BaTiRuO6 in P-31m was studied in PBEsol+DMFT, where its electronic heat capacity coefficient γ equals 10.323 mJ/(mol K²).
VCuSi2 in P4/nmm was studied in DFT-r2SCAN, where its energy above hull equals 32 meV/atom, its cohesive energy equals 4.80 eV/atom, its states at Fermi level equals 0.18 per eV per atom, its unenhanced Sommerfeld coefficient equals 1.64 mJ/(mol K²) and its density equals 5.66 g/cm³.
Within DFT-r2SCAN, BaRh3Ga2 in P6/mmm is found to have an energy above hull of 0.0 meV/atom, a cohesive energy of 4.67 eV/atom, a states at Fermi level of 0.39 per eV per atom, an unenhanced Sommerfeld coefficient of 5.46 mJ/(mol K²) and a density of 8.85 g/cm³.
Ca2CoRhO6 in P-1 was studied in DFT-r2SCAN, where its energy above hull equals 89 meV/atom, its cohesive energy equals 5.04 eV/atom, its states at Fermi level equals 0.38 per eV per atom, its unenhanced Sommerfeld coefficient equals 9.0 mJ/(mol K²) and its density equals 5.27 g/cm³.
Within DFT-r2SCAN, BaPtGe2Si in I4mm is found to have an energy above hull of 54 meV/atom, a cohesive energy of 4.68 eV/atom, a states at Fermi level of 0.33 per eV per atom, an unenhanced Sommerfeld coefficient of 3.85 mJ/(mol K²), a density of 8.02 g/cm³ and a formation energy with spin-orbit coupling of -0.646 eV/atom.
Within DFT-r2SCAN, Sc3NiAl3Ge2 in P-62m is found to have an energy above hull of 0.0 meV/atom, a cohesive energy of 4.71 eV/atom, a states at Fermi level of 0.44 per eV per atom, an unenhanced Sommerfeld coefficient of 9.27 mJ/(mol K²) and a density of 4.60 g/cm³.
Within r²SCAN+U, NiRhBO5 in P-1 is found to have an isochoric heat capacity (50 K) of 10.4 J/(mol K), an isochoric heat capacity (100 K) of 40.8 J/(mol K), an isochoric heat capacity (200 K) of 95.2 J/(mol K), an isochoric heat capacity (298 K) of 132.0 J/(mol K), an isochoric heat capacity (600 K) of 176.8 J/(mol K) and an isochoric heat capacity (1000 K) of 190.4 J/(mol K).
Within DFT-r2SCAN, BaAgO2 in P4/mmm is found to have an energy above hull of 0.0 meV/atom, a cohesive energy of 4.27 eV/atom, a states at Fermi level of 0.15 per eV per atom, an unenhanced Sommerfeld coefficient of 1.40 mJ/(mol K²) and a density of 6.87 g/cm³.
Mg2NiTa2O8 in C2/c was studied in r²SCAN+U, where its isochoric heat capacity (50 K) equals 29 J/(mol K), its isochoric heat capacity (100 K) equals 87 J/(mol K), its isochoric heat capacity (200 K) equals 186 J/(mol K), its isochoric heat capacity (298 K) equals 240 J/(mol K), its isochoric heat capacity (600 K) equals 298 J/(mol K) and its isochoric heat capacity (1000 K) equals 315 J/(mol K).
Within DFT-r2SCAN, Y2PdGa12 in P4/nbm is found to have an energy above hull of 0.0 meV/atom, a cohesive energy of 3.52 eV/atom, a states at Fermi level of 0.24 per eV per atom, an unenhanced Sommerfeld coefficient of 8.4 mJ/(mol K²) and a density of 6.70 g/cm³.
monoclinic InTaO4 was studied in DFT-r2SCAN, where its isochoric heat capacity (50 K) equals 17.4 J/(mol K), its isochoric heat capacity (100 K) equals 46.8 J/(mol K), its isochoric heat capacity (200 K) equals 89.4 J/(mol K), its isochoric heat capacity (298 K) equals 112.8 J/(mol K), its isochoric heat capacity (600 K) equals 138.0 J/(mol K) and its isochoric heat capacity (1000 K) equals 145.2 J/(mol K).
amorphous Cu0.64P0.23Ti0.13 was studied in DFT-r2SCAN (remark: a learned potential made the glass; the alloy has partly unmixed), where its vibrational entropy at 300 K equals 3.87 k_B per atom and its zero-point energy equals 35.0 meV/atom.
TiMoVCrC2 in P4mm was studied in PBEsol+DMFT, where its electronic heat capacity coefficient γ equals 7.914 mJ/(mol K²).
ordered Sr0.75Ca0.25SnO3 in Pm was studied in DFT-r2SCAN, where its isochoric heat capacity (50 K) equals 16.0 J/(mol K), its isochoric heat capacity (100 K) equals 46.0 J/(mol K), its isochoric heat capacity (200 K) equals 83.0 J/(mol K), its isochoric heat capacity (298 K) equals 100.0 J/(mol K), its isochoric heat capacity (600 K) equals 117.5 J/(mol K) and its isochoric heat capacity (1000 K) equals 122.0 J/(mol K).
Mg2ZnSb2 in P3m1 was studied in DFT-r2SCAN, where its vibrational entropy (50 K) equals 33.0 J/(mol K), its vibrational entropy (100 K) equals 82.5 J/(mol K), its vibrational entropy (200 K) equals 154.0 J/(mol K), its vibrational entropy (298 K) equals 200.5 J/(mol K), its vibrational entropy (600 K) equals 286.0 J/(mol K) and its vibrational entropy (1000 K) equals 349.0 J/(mol K).
Within DFT-r2SCAN, BaRh2GaAs in I4mm is found to have an energy above hull of 31 meV/atom, a cohesive energy of 4.60 eV/atom, a states at Fermi level of 0.25 per eV per atom, an unenhanced Sommerfeld coefficient of 2.95 mJ/(mol K²) and a density of 7.58 g/cm³.